Simulation summary

Mn3Lu–a-HfSiO4 interface by r2SCAN meta-GGA (remark: a learned potential made the glass; this method failed a lab check: effective work function on HfO₂) → WF_eff 3.815 eV
SrFeSbO5 (space group Pbam) by r2SCAN meta-GGA → crystal density 5.43 g/cc, decomposition energy ΔEd (compound minus competing phases) 77 meV/atom, E_coh per atom 4.96 eV per atom
NaGaTe2 (space group I4/mcm) by HSE06 hybrid DFT → computed minimum direct band gap 1.04 eV
CrSiTe4 (space group C2/m, no. 12) by HSE06 hybrid DFT → computed VBM–CBM gap 0.0 eV
C2H3P5O2 (space group P2_12_12_1, no. 19) by HSE06+D3(BJ) → computed VBM–CBM gap 1.7 eV
HfTaPd10 (space group C2/m, no. 12) by PET-OMat-S (machine-learned potential) → volume 16 Å3/atom
Y3Pt8Al19 (space group P6_3/mmc, no. 194), (10-10) slab by r2SCAN meta-GGA → surface energy per unit area 1.6 J/m2
Sc2IrAuC (space group P4/mmm, no. 123), 193Ir Mössbauer spectrum by r2SCAN meta-GGA → Ir IS vs. Ir metal 1.17 mm/s
Sc3Ir4Ga (space group Pmmm, no. 47) by r2SCAN meta-GGA → volume-specific absorption cross-section σ_abs/V of a small sphere in H₂O (400–700 nm) 17 μm²/μm³, volume-specific absorption cross-section σ_abs/V of a small sphere in H₂O (700–1350 nm) 4.7 μm²/μm³
LiCu3 (space group Pm-3m, no. 221), [110]–[001] shear strain: +2.4% by DFT (PBEsol) → lowest zone-centre optic mode frequency (negative when imaginary) 171.6 cm⁻¹
Cs2ZnF5 (space group P4/mmm, no. 123), (001) biaxial strain, ε = -2% by DFT-LDA → lowest zone-centre optic mode frequency (negative when imaginary) 64.93 cm⁻¹
InAlSb2 (space group I-42d) by r²SCAN + spin-orbit coupling → SOC-induced split-off energy of the valence band 0.69 eV, valence-band spin splitting 0.00 meV, SOC-induced conduction-band spin splitting 0.00 meV
Ca2Ga2O5 (space group Pbca, no. 61), (110) slab by r2SCAN meta-GGA → surface energy per unit area 1.3 J/m2
Ti2MoWGe4Si4 (space group C222) by WC (remark: doubtful: it includes the strain energy of another functional's geometry) → formation energy per atom -0.4 eV per atom
Pb2(VO)3(SeO3)5 (space group Pnma) by r²SCAN, corrected for spin-orbit coupling → computed VBM–CBM gap 1.8 eV; vs observed: Pb2(VO)3(SeO3)5 (orthorhombic): band gap = 3.14 eV
MgTeO4 (space group Pnc2, no. 30) by r2SCAN meta-GGA → electric field gradient (EFG) Vzz at magnesium nuclei -1.17 ×10²¹ V/m², EFG asymmetry parameter η at the Mg site 0.16, absolute value of the nuclear quadrupole coupling constant of magnesium 5.61 MHz, Mg NQR frequency ν_NQR (highest line) 1.67 MHz, electric field gradient (EFG) Vzz at tellurium nuclei -28.2 ×10²¹ V/m², EFG asymmetry parameter η at the Te site 0.03
wakefieldite (yttrium orthovanadate), uniaxial [001] strain of +1.5% by DFT-LDA → computed VBM–CBM gap 2.8 eV; vs observed: unstrained YVO4 (I41/amd): band gap = 3.7 eV (host lattice of activated phosphor)
TiNi6Al5 (space group Immm, no. 71) by r2SCAN meta-GGA (remark: metallic, and in good metals electrons carry most of the heat) → Pugh's ductility index (B/G) 2.21, longitudinal sound velocity 6.78 km/s, vt 3.60 km/s, Debye-averaged speed of sound 4.03 km/s, Debye temperature (ΘD) 523 K, minimum phonon thermal conductivity 1.5 W/mK
Sr2AuTe (space group Cmcm, no. 63) by r²SCAN+rVV10 → 5d orbital population per Au atom (occupied states) 9.9, Au 5d-band center vs. EF (occupied states) -4.67 eV, 5s orbital population per Te atom (occupied states) 1.8, Te 5s-band center vs. EF (occupied states) -11.72 eV, 5p orbital population per Te atom (occupied states) 5.4, Te 5p-band center vs. EF (occupied states) -3.31 eV
yttrium ruthenate pyrochlore by r²SCAN+DMFT at 600 K, paramagnetic → largest instantaneous local magnetic moment along one axis from DMFT 2.03 Bohr magnetons, largest long-lived local moment along one axis in paramagnetic DMFT 1.62 Bohr magnetons, paramagnetic DFT+DMFT gap 0.0 eV
BiScTe3 (space group R3m) by HSE06 hybrid DFT → computed minimum direct band gap 1.45 eV
FeNi2InN (space group P4/mmm, no. 123) by r2SCAN meta-GGA → formation energy per atom -0.1 eV per atom
Na2Ag3Br8 (space group C2/m, no. 12) by r²SCAN+rVV10 → average atomic basin volume of sodium from Bader analysis 10.2 Å^3, average atomic basin volume of silver from Bader analysis 18.3 Å^3, average atomic basin volume of bromine from Bader analysis 36.6 Å^3
gallium selenide/hafnium nitride chloride vdW heterojunction by HSE06 with r²SCAN's spin-orbit shift → computed bandgap of HfNCl 3.373 eV, computed bandgap of GaSe 2.983 eV
CdSiAsP (space group Cc, no. 9), hydrogen in an interstitial position (H_i), at the defect's most favorable μ limit by r²SCAN with HSE06 band edges → energy of defect formation with the Fermi level at the gap centre 1.57 eV
SrHfWO6 (space group P-31c, no. 163) by r2SCAN meta-GGA → 5d orbital population per Hf atom (occupied states) 1.7, occupied Hf 5d band center relative to the valence band maximum -2.92 eV, 5d orbital population per W atom (occupied states) 3.0, occupied W 5d band center relative to the valence band maximum -4.02 eV, 2p orbital population per O atom (occupied states) 4.9, occupied O 2p band center relative to the valence band maximum -1.88 eV
SbI3Br2Cl6 (space group P-1, no. 2) by r²SCAN+rVV10 → formation energy per atom -0.5 eV per atom
YPd3In2 (space group P-3m1, no. 164) by r2SCAN meta-GGA → volume-specific absorption cross-section σ_abs/V of a small sphere in H₂O (400–700 nm) 26 μm²/μm³, volume-specific absorption cross-section σ_abs/V of a small sphere in H₂O (700–1350 nm) 4.9 μm²/μm³
AgMg2InSe4 (space group Cm, no. 8) by HSE06 hybrid DFT → formation energy per atom -1.0 eV per atom
Ta2Fe (space group I4/mmm, no. 139) by r2SCAN meta-GGA → formation energy per atom 0.0 eV per atom
In3Se (space group Imma, no. 74) by r²SCAN+rVV10 → average atomic basin volume of indium from Bader analysis 25.6 Å^3, average atomic basin volume of selenium from Bader analysis 29.0 Å^3
PuGe3 (space group Pm-3m) by HISS (remark: not the ground state) → magnetization M 1.2 μ_B/atom